With RPBE, we obtain for monoclinic Mn₂Rh₂SbPb₃ [Pm] a magnetic moment of 0.00 μB per formula unit.

Calculations on trigonal CuGa [P3̄m1] with DFT (r2SCAN) yield a magnetic moment of 0.00 μB per formula unit.

Calculations on trigonal ReWSe₂Te₂ [P3m1] with r2SCAN+rVV10 (remark: another spin order may be lower) yield a magnetic moment of 0.99 μB per formula unit.

With DFT (r2SCAN), we obtain for monoclinic W₃SiN₅ [C2/m] a magnetic moment of 0.00 μB per formula unit.

Calculations on ilmenite-type CuVO3 [R-3] with r2SCAN+U yield a magnetic moment of 0.00 μB per formula unit.

With DFT (r2SCAN), we obtain for omega-RuCu₂Al₇ a magnetic moment of 0.00 μB per formula unit.

With MS-B86bl, we obtain for cubic RhCoZnSn [F4̄3m] (remark: other calculations of this phase find no net moment) a magnetic moment of 1.07 μB per formula unit.

With revTPSS, we obtain for Td-WTe₂ a magnetic moment of 0.00 μB per formula unit.

Calculations on monoclinic Ag₂CoGeO₄ [Pc] with r2SCAN+U (remark: the magnetic order is undecided) yield a magnetic moment of 0.00 μB per formula unit.

With DFT-PBE, we obtain for FeOBr [I212121] a magnetic moment of 0.00 μB per formula unit.

Calculations on tetragonal KIr₂Sb₂ [I4/mmm] with DFT (r2SCAN) yield a magnetic moment of 0.00 μB per formula unit.

With DFT (r2SCAN), we obtain for triclinic W₂Al₃Ge [P1] a magnetic moment of 0.00 μB per formula unit.

With LAK, we obtain for tetragonal Rh₂CoAl₃ [P4/mmm] a magnetic moment of 0.57 μB per formula unit.

Calculations on orthorhombic MgCuP [Pnma] with r2SCAN+rVV10 yield a magnetic moment of 0.00 μB per formula unit.

Calculations on AcMnO3 [Pm-3m] with DFT (r2SCAN) yield a magnetic moment of 4.0 μB per formula unit.

With DFT (r2SCAN), we obtain for trigonal Nb₃Mn₇FeIn [P3m1] a magnetic moment of 0.00 μB per formula unit.

Calculations on tetragonal Ta₄GeTe₂ [I4/mmm] with DFT-PBE yield a magnetic moment of 0.00 μB per formula unit.

Calculations on NaBa4Be2Zr2B6O18Cl3 [P42nm] with DFT (r2SCAN) yield a magnetic moment of 0.00 μB per formula unit.

With vdW-DF3-opt2, we obtain for tetragonal Ca₂Zn [I4/mmm] a magnetic moment of 0.00 μB per formula unit.

With r2SCAN+rVV10, we obtain for shandite Rh₃Sn₂S₂ [R3̄m] (remark: the magnetic order is undecided) a magnetic moment of 0.50 μB per formula unit.

Calculations on monoclinic Cs₂PaI₄Cl₂ [C2/m] with r2SCAN+rVV10 yield a magnetic moment of 1.00 μB per formula unit.

With r2SCAN+rVV10, we obtain for trigonal Cs₁₂HfSiTe₂F₁₆ [P3̄m1] a magnetic moment of 0.00 μB per formula unit.

Calculations on tetragonal KAtF₄ [I4/mcm] with PBE0 yield a magnetic moment of 0.00 μB per formula unit.

With DFT (r2SCAN), we obtain for LuPd2Sn [Fm-3m] a magnetic moment of 0.00 μB per formula unit.